PET-OMAD-S (machine-learned potential) run on Ti (Im-3m) finished: cell volume V = 33.01 Å³, number of atoms in the cell = 2
rev-vdW-DF2 run on Bi3InS2Te4 (R3m, No. 160) finished: volume of the conventional unit cell (hexagonal axes) = 915.8 Å³, number of atoms in the cell = 30, volume per atom = 30.53 Å³
PBE+D3(BJ) run on SrZrO2I2 (P4mm, No. 99) finished: volume of the conventional unit cell = 138.8 Å³, number of atoms in the cell = 6
r²SCAN+rVV10 run on Sr3Mg5Se8 (R-3m) finished: conventional cell volume (hexagonal axes, Z = 3) = 1144 Å³
r²SCAN run on YPt2Al (P6_3/mmc, No. 194) finished: unit cell volume (Z = 2) = 149.0 Å³
optPBE-vdW run on Fr2MoAgI6 (Fm-3m, No. 225) finished: conventional cell volume (40 atoms) = 1656 Å³
r²SCAN run on Na3Tm2ScSe6 (C2/m, No. 12) finished: unit cell volume = 580.6 Å³, number of formula units Z = 2, volume per atom = 24.19 Å³
r²SCAN+rVV10 run on CaLaPt2As2 (P-3m1, No. 164) finished: unit-cell volume (Z = 1) = 130.0 Å³, volume per atom = 21.67 Å³